Ba2BiBr [R-3m, no. 166]
functional: r2SCAN+rVV10 shifted to the HSE06 gap
RI at 589 nm (polarization ⊥ c): 2.99
c-axis refractive index at 589 nm: 3.13